Computed values

crystal & space group & theory & result \\
\hline
monoclinic Nb$_8$Al$_7$MnO$_{31}$F & Cm & DFT-r2SCAN & unit cell volume 1152 Å³; number of atoms in the cell 96 \\
rhombohedral TlCsO$_2$ & R-3m & B3LYP & volume of the conventional unit cell (hexagonal axes) 227.8 Å³; number of formula units Z 3 \\
TiP4 & C2/c & DFT-r2SCAN & volume of the conventional unit cell (Z = 4) 346.8 Å³ \\
tetragonal Co$_3$Ru$_3$NbTa & P4mm & TM & cell volume (Z = 1) 105.1 Å³; volume per atom 13.13 Å³ \\